{"formula": "FeAg2CuO4", "sg": "P2/m", "xc": "TASK", "remark": "other calculations of this phase find no net moment", "net moment per formula unit [μB]": 4.4}
{"formula": "orthorhombic Bi24Sb2O41", "sg": "#16", "xc": "r²SCAN", "net moment per formula unit [μB]": 0.00}
{"formula": "NaCl-type plutonium monosulphide", "xc": "PBEsol+SOC", "net moment per formula unit [μB]": 4.83}
{"formula": "cubic SnMn3", "sg": "#223", "xc": "BEEF-vdW", "remark": "not the ground state", "net moment per formula unit [μB]": 10.39}
{"formula": "cubic Ga4GeTe3", "sg": "#221", "xc": "r²SCAN+rVV10", "net moment per formula unit [μB]": 0.00}
{"formula": "rhombohedral IrInBi12Y2O24", "sg": "#148", "xc": "r²SCAN", "net moment per formula unit [μB]": 0.00}
{"formula": "tetragonal CuSrSbF", "sg": "#129", "xc": "r²SCAN+rVV10", "net moment per formula unit [μB]": 0.00}
{"formula": "triclinic MoFeMg2O6", "sg": "#1", "xc": "r²SCAN+U", "net moment per formula unit [μB]": 0.00}
{"formula": "Ba3Sn2O5S2", "sg": "I213", "xc": "r²SCAN+rVV10", "net moment per formula unit [μB]": 0.00}
{"formula": "PuNi3", "sg": "R-3m", "xc": "N12", "remark": "another spin order may be lower", "net moment per formula unit [μB]": 4.75}
{"formula": "rhombohedral MnMgBr4", "sg": "#166", "xc": "r²SCAN+U+rVV10", "remark": "the magnetic order is undecided", "net moment per formula unit [μB]": 5.00}
{"formula": "orthorhombic TaVO4", "sg": "#31", "xc": "r²SCAN+rVV10", "remark": "another spin order may be lower", "net moment per formula unit [μB]": 2.00}